Simulation summary

r²SCAN predicts that cubic ordered Hf0.5Ti1.5WAl [Pn-3m] has a modulus of elasticity in shear of 63 GPa and a Young's modulus of 167 GPa.
LDA gives trigonal InSb2Te [P-3m1] a modulus of elasticity in shear of 17 GPa and a Young's modulus of 43 GPa.
r²SCAN+rVV10 predicts that triclinic C2H6BiN9OS [P-1] has a modulus of elasticity in shear of 12.9 GPa, a Young's modulus of 33.0 GPa, a Poisson's ratio of 0.27, a density ρ of 3.03 g/cm^3, a bulk modulus of elasticity of 23.6 GPa and a universal anisotropy index A^U of 0.80.
r²SCAN predicts that Er2Zn(SO4)2(TeO3)2 [P-1] has a modulus of elasticity in shear of 33.6 GPa, a Young's modulus of 83.3 GPa, a Poisson's ratio of 0.24, a density ρ of 5.59 g/cm^3, a bulk modulus of elasticity of 50.7 GPa and a universal anisotropy index A^U of 1.1.
r²SCAN predicts that tetragonal Ti3TaIn2 [P4/mmm] has a modulus of elasticity in shear of 54.5 GPa, a Young's modulus of 140 GPa, a Poisson's ratio of 0.29, a density ρ of 8.25 g/cm^3, a bulk modulus of elasticity of 110 GPa and a universal anisotropy index A^U of 1.8.
r²SCAN+rVV10 gives monoclinic PtGeSe4 [C2/m] a modulus of elasticity in shear of 28.7 GPa, a Young's modulus of 70.9 GPa, a Poisson's ratio of 0.23, a density ρ of 7.26 g/cm^3, a bulk modulus of elasticity of 33.6 GPa and a universal anisotropy index A^U of 3.8.
r²SCAN predicts that tetragonal LiSr4Si4N8F [P4nc] has a modulus of elasticity in shear of 89 GPa and a Young's modulus of 217 GPa.
r²SCAN gives orthorhombic SrCd2 [Imma] a modulus of elasticity in shear of 15.3 GPa, a Young's modulus of 40.2 GPa, a Poisson's ratio of 0.31, a density ρ of 5.96 g/cm^3, a bulk modulus of elasticity of 35.5 GPa and a universal anisotropy index A^U of 0.85.
r²SCAN gives ZrTa5C5 [C2/m] a modulus of elasticity in shear of 179 GPa and a Young's modulus of 445 GPa.
r²SCAN predicts that full-Heusler Pd2MnSn has a modulus of elasticity in shear of 35 GPa and a Young's modulus of 98 GPa.
r²SCAN gives Ca2MoNi3P4 [P-4m2] a modulus of elasticity in shear of 65.2 GPa, a Young's modulus of 167 GPa, a Poisson's ratio of 0.28, a density ρ of 5.26 g/cm^3, a bulk modulus of elasticity of 128 GPa and a universal anisotropy index A^U of 0.04.
r²SCAN+rVV10 gives monoclinic Ag2In2SiSe6 [Cc] a modulus of elasticity in shear of 17.0 GPa, a Young's modulus of 44.1 GPa, a Poisson's ratio of 0.30, a density ρ of 5.58 g/cm^3, a bulk modulus of elasticity of 36.4 GPa and a universal anisotropy index A^U of 0.23. Measurements on it find a density of 5.5941 g/cm³ (monoclinic, calculated from X-ray cell).
r²SCAN gives hexagonal GdSi2 [P6/mmm] a modulus of elasticity in shear of 37.7 GPa, a Young's modulus of 99.1 GPa, a Poisson's ratio of 0.31, a density ρ of 6.12 g/cm^3, a bulk modulus of elasticity of 87.9 GPa and a universal anisotropy index A^U of 2.3. Experimentally, GdSi2 (phase not stated) has a density of 6.429 g/cm³ (X-ray).
r²SCAN gives tetragonal Pd5AgP [P4/mmm] a modulus of elasticity in shear of 49.2 GPa, a Young's modulus of 134 GPa, a Poisson's ratio of 0.36, a density ρ of 10.4 g/cm^3, a bulk modulus of elasticity of 165 GPa and a universal anisotropy index A^U of 0.73.
r²SCAN gives K2Ga2Sb2O7 [P-3m1] a modulus of elasticity in shear of 22.0 GPa, a Young's modulus of 57.3 GPa, a Poisson's ratio of 0.30, a density ρ of 4.04 g/cm^3, a bulk modulus of elasticity of 41.1 GPa and a universal anisotropy index A^U of 3.3.
r²SCAN predicts that hexagonal Mn3SnGe2 [P6/mmm] has a modulus of elasticity in shear of 54 GPa.
r²SCAN predicts that VFe2Pt2 [C2/m] has a modulus of elasticity in shear of 75.5 GPa, a Young's modulus of 200 GPa, a Poisson's ratio of 0.33, a density ρ of 13.2 g/cm^3, a bulk modulus of elasticity of 193 GPa and a universal anisotropy index A^U of 1.6.
r²SCAN predicts that tetragonal MnPt5P [P4/mmm] has a modulus of elasticity in shear of 77.8 GPa, a Young's modulus of 210 GPa, a Poisson's ratio of 0.35, a density ρ of 16.6 g/cm^3, a bulk modulus of elasticity of 227 GPa and a universal anisotropy index A^U of 0.61.
r²SCAN+rVV10 gives Cu2CdSnTe2S2 [Fmm2] a modulus of elasticity in shear of 21.2 GPa, a Young's modulus of 56.9 GPa, a Poisson's ratio of 0.34, a density ρ of 5.61 g/cm^3, a bulk modulus of elasticity of 60.7 GPa and a universal anisotropy index A^U of 0.90.
r²SCAN+rVV10 predicts that cubic LiCuTe [F-43m] has a modulus of elasticity in shear of 36 GPa and a Young's modulus of 89 GPa.
r²SCAN predicts that La3Si5 [P-62c] has a modulus of elasticity in shear of 54.8 GPa, a Young's modulus of 133 GPa, a Poisson's ratio of 0.21, a density ρ of 4.90 g/cm^3, a bulk modulus of elasticity of 76.5 GPa and a universal anisotropy index A^U of 0.15.
r²SCAN gives Ca4Sc3N5 [R-3m] a modulus of elasticity in shear of 28 GPa and a Young's modulus of 74 GPa.
r²SCAN predicts that Sc3Pd2CuAl3 [P-62m] has a modulus of elasticity in shear of 51.8 GPa, a Young's modulus of 135 GPa, a Poisson's ratio of 0.30, a density ρ of 5.31 g/cm^3, a bulk modulus of elasticity of 113 GPa and a universal anisotropy index A^U of 1.0.
r²SCAN gives tetragonal TaOs4Al3 [P4/mmm] a modulus of elasticity in shear of 137 GPa and a Young's modulus of 352 GPa.